Formula; Space group; Case; Method; Remark; Result
triclinic VO(SO4)·6H2O; P-1; -; r2SCAN+U+rVV10; -; magnetization M 0.0 μB/atom
SnSi5; I-4m2; -1.5% uniaxial strain along [001]; WC; doubtful: the gap is so narrow that the bands may be crossed or inverted; calculated band-gap energy 0.1 eV
tetragonal MgCuAl; I4mm; -; PET-MAD-S 1.6 (machine-learned potential); -; min. optical phonon freq. at Γ (imag. as negative) 194.9 cm^-1
Pd3Se2; R32; -; r²SCAN; -; heat of formation -0.3 eV/atom
trigonal Mg3RhPt2; P-3m1; -; r²SCAN; -; "intensity reflection coefficient at 450 nm 57 %; intensity reflection coefficient at 550 nm 65 %; intensity reflection coefficient at 633 nm 67 %; intensity reflection coefficient at 650 nm 67 %"
monoclinic Sc4Bi2PSe; P2/m; -; r²SCAN; -; "perceptual lightness L* 71; a* -2; CIELAB b* -3; C*_ab 4"
CuCoOS; P21/m; -; r²SCAN; -; "unsigned quadrupole coupling constant (QCC) of Co 79.7 MHz; max. NQR freq. (Co) 17.0 MHz; electric field gradient V_zz at O -4.03 ×10²¹ V/m²; quadrupole asymmetry parameter for oxygen 0.80; unsigned quadrupole coupling constant (QCC) of O 2.50 MHz; max. NQR freq. (O) 0.683 MHz"
In4GaAsSb4; Imm2; -0.8% biaxial strain in the (001) plane; HSE; -; calculated E_g^dir 0.201 eV
LaNi2PN; Cmcm; -; r²SCAN; -; "mean atoms-in-molecules (AIM) charge on La 1.74 e; mean atoms-in-molecules (AIM) charge on Ni 0.24 e; mean atoms-in-molecules (AIM) charge on P -0.70 e; mean atoms-in-molecules (AIM) charge on N -1.51 e"
Y2S3 (10-1) (P21/m) with a CoGa (110) (Pm-3m) overlayer; -; -; r2SCAN+rVV10; -; "d_min (film–substrate) 2.22 Å; interface dipole Δ 0.60 eV"
tetragonal Mg14MnVO16; P4/mmm; -; r2SCAN+U; -; "mean Bader atomic volume of magnesium 4.5 Å3; mean Bader atomic volume of manganese 9.0 Å3; mean Bader atomic volume of vanadium 9.4 Å3; mean Bader atomic volume of oxygen 13.9 Å3"
ZrTi6Sn4; R-3m; -; r²SCAN; -; V/N 20 Å3/atom